{"compound": "Bi1 Se2 Tl1", "space_group": "R3m, #160", "method": "r2SCAN meta-GGA", "lowest optical-branch frequency at the BZ center (negative for an imaginary mode) [cm^-1]": 39.07}
{"compound": "a-Si0.53Zr0.21La0.14P0.12O1.99", "method": "r2SCAN+rVV10", "remark": "a learned potential made the glass", "mass density (ρ) [g cm⁻³]": 3.51}
{"compound": "Fe11 La1 W1", "space_group": "Imm2, #44", "method": "r2SCAN meta-GGA", "heat of formation [eV per atom]": 0.12}
{"compound": "AgGe2Te3", "space_group": "Immm", "system": "(105) surface", "method": "r2SCAN+rVV10", "surface energy per unit area [J/m^2]": 0.44}
{"compound": "TiAlN2(001) [rock salt (100)] grown on PtSb(10-10)", "method": "r2SCAN+rVV10", "separation work [J/m^2]": 1.37, "closest atomic contact across the interface [Å]": 2.72, "CPD [eV]": -2.98}
{"compound": "Al2 Cs5 Cu1 Ni2 O10", "space_group": "P1, #1", "method": "HSE06 hybrid DFT", "volume per atom [Å³/atom]": 21.2}
{"compound": "Co1 Ge1 Mn1 V1", "space_group": "F-43m, #216", "method": "r2SCAN meta-GGA", "distance between the nearest manganese and germanium atoms [Å]": 2.49, "distance between the nearest vanadium and cobalt atoms [Å]": 2.49, "distance between the nearest vanadium and manganese atoms [Å]": 2.49}
{"compound": "Cd2 F2 O3 Se1", "space_group": "Pnma, #62", "method": "r2SCAN meta-GGA", "avg. Bader vol. (Cd) [Å3]": 14.7, "avg. Bader vol. (Se) [Å3]": 16.4, "avg. Bader vol. (O) [Å3]": 15.1, "avg. Bader vol. (F) [Å3]": 14.6}
{"compound": "As2 Bi3 Ga2 In3", "space_group": "R3m, #160", "method": "SevenNet-0 (machine-learned potential)", "elastic constant C44 [GPa]": 10.93, "VRH Poisson's ratio": 0.358, "longitudinal wave velocity of the polycrystalline aggregate [km/s]": 2.793, "polycrystalline shear wave velocity [km/s]": 1.313, "Debye temperature from elastic constants [K]": 137.1}
{"compound": "rhombohedral BS", "system": "F(S) defect", "method": "r2SCAN+rVV10 with HSE06 band edges", "(+1/0) thermodynamic transition level above the valence band edge [eV]": 1.00, "(+1/0) thermodynamic transition level below the conduction band edge [eV]": 1.96, "(0/-1) thermodynamic transition level above the valence band edge [eV]": 2.05, "(0/-1) thermodynamic transition level below the conduction band edge [eV]": 0.90}
{"compound": "CrB-type NdPt", "method": "r2SCAN meta-GGA", "ρλ figure of merit along the worst transport axis [×10⁻¹⁶ Ω m²]": 19.0}
{"compound": "C6H6CaCl2N2O", "space_group": "Pc, #7", "method": "r2SCAN+rVV10", "avg. Bader vol. (Ca) [Å3]": 12.7, "avg. Bader vol. (C) [Å3]": 9.8, "avg. Bader vol. (O) [Å3]": 18.3, "avg. Bader vol. (N) [Å3]": 16.2, "avg. Bader vol. (H) [Å3]": 5.1, "avg. Bader vol. (Cl) [Å3]": 34.5}
{"compound": "B4 C1 Cl6 O1", "space_group": "R3m, #160", "system": "[0001]–[11-20] shear strain: +4.5%", "method": "HSE06+BSE", "lowest direct exciton binding energy [eV]": 2.463, "E_opt (first bright exciton) [eV]": 3.560, "refractive index at 589 nm including excitonic effects": 1.824}
{"compound": "C2 O2 Rb1", "space_group": "C2/m, #12", "method": "r2SCAN shifted to the HSE06 gap", "refractive index extrapolated to infinite wavelength": 1.71, "electronic part of the relative permittivity (ε_el)": 2.92, "refractive index at 589 nm": 1.76, "double refraction at long wavelengths": 0.394, "optical anisotropy Δn (589 nm)": 0.452, "constringence": 19}
{"compound": "TaNbCo3Ni3", "space_group": "Amm2", "method": "r2SCAN meta-GGA", "longitudinal wave velocity of the polycrystalline aggregate [km/s]": 5.566, "polycrystalline shear wave velocity [km/s]": 2.990, "Debye temperature from elastic constants [K]": 434.4}
{"compound": "MgTaRu2", "space_group": "P4/mmm", "method": "r2SCAN meta-GGA", "volume per atom [Å³/atom]": 15.3}
{"compound": "Ti5Cr", "space_group": "Cmmm", "method": "r2SCAN meta-GGA", "heat of formation [eV per atom]": 0.08}
{"compound": "Hg1 Li2 Se1", "space_group": "Fm-3m, #225", "method": "DFT (PBEsol)", "volume per atom [Å³/atom]": 18.5}
{"compound": "As1 Ba2 P1 Sn1", "space_group": "P2_1/m, #11", "method": "r2SCAN+rVV10", "calculated minimum direct band gap [eV]": 0.29, "calculated E_gap with SO coupling [eV]": 0.19}
{"compound": "amorphous Si59Sr24B17 oxynitride with 54% N", "method": "r2SCAN+rVV10", "remark": "a learned potential made the glass", "phonon heat capacity C_v(100 K) in the harmonic approximation [J/(g K)]": 0.220, "phonon heat capacity C_v(150 K) in the harmonic approximation [J/(g K)]": 0.337, "phonon heat capacity C_v(200 K) in the harmonic approximation [J/(g K)]": 0.437, "phonon heat capacity C_v(250 K) in the harmonic approximation [J/(g K)]": 0.523, "phonon heat capacity C_v(300 K) in the harmonic approximation [J/(g K)]": 0.595, "phonon heat capacity C_v(400 K) in the harmonic approximation [J/(g K)]": 0.702}
{"compound": "F1 Li1 O4 P1 V1", "space_group": "P-1, #2", "method": "r2SCAN+U", "calculated E_gap [eV]": 1.37}
{"compound": "Cs2RbBr3", "space_group": "P-3m1", "method": "r2SCAN+rVV10", "ab-plane hole mass [mₑ]": 3.9, "hole effective mass along c [mₑ]": 4.3}
{"compound": "Ba3 O9 Pb2 Th1", "space_group": "P-3m1, #164", "method": "r2SCAN + SOC", "spin-orbit-induced spin splitting in the valence band [meV]": 0.00, "valence-band spin-splitting coefficient α [eV Å]": 0.00, "spin splitting Δ_CB [meV]": 0.00, "conduction-band spin-splitting constant α [eV Å]": 0.00}
{"compound": "F11 Na1 Pd1 Zr2", "space_group": "C2/m, #12", "method": "r2SCAN meta-GGA", "avg. Bader vol. (Na) [Å3]": 8.6, "avg. Bader vol. (Pd) [Å3]": 15.0, "avg. Bader vol. (Zr) [Å3]": 9.5, "avg. Bader vol. (F) [Å3]": 15.9}